cubic perovskite BaRuO3; GGA-PBE; spin polarisation near the Fermi level -7.56 %
CoCuAl2(110) (space group P4/mmm), 10.2 Å thick film; GGA-PBE (remark: doubtful); spin polarisation near the Fermi level -18.57 %
Ag3Rh (space group P-6m2), in the unit cell of Ru3Rh; GGA-PBEsol (remark: doubtful); spin polarisation near the Fermi level -18.99 %; largest spin moment on one atom 0.195 μB